BiGaCl4 [C2/c] was studied in r2SCAN+SOC, where its magnitude of the valence-band spin splitting equals 0.00 meV, its spin-splitting parameter α of the valence band equals 0.00 eV Å, its CB spin splitting equals 0.00 meV and its conduction band spin splitting parameter α$_{c}$ equals 0.00 eV Å.
Ba3Sb2O [Pbam] was studied in HSE06, where its calculated electronic band gap equals 0.95 eV.